Computed values

crystal; space group; method; result
Ba2ZnHgO4; P2/m; PET-OMat-S (machine-learned potential); "unit cell volume 193.7 Å³; number of formula units Z 1; volume per atom 24.22 Å³"
GdGa3B4O12; R32; GGA-PBE; unit cell volume (hexagonal axes, Z = 3) 601.4 Å³
ZrPtGe; P63mc; PET-OMAD-S (machine-learned potential); unit cell volume (Z = 2) 105.1 Å³
WZ GaAs; -; GGA-PBE; "unit cell volume 95.93 Å³; number of formula units Z 2"
GdCrGe3; P63/mmc; GGA-PBEsol; "unit cell volume 175.5 Å³; number of atoms in the cell 10"
V10CoBiSb4; I422; GGA-PBE; "unit cell volume (32 atoms) 516.5 Å³; volume per atom 16.14 Å³"
Mg4Ti2O3N3; P-3m1; r²SCAN; "volume of the unit cell (12 atoms) 113.4 Å³; volume per atom 9.450 Å³"
BaCuSi2; R-3m; GGA-PBEsol; "unit-cell volume (hexagonal axes, 12 atoms) 249.7 Å³; volume per atom 20.81 Å³"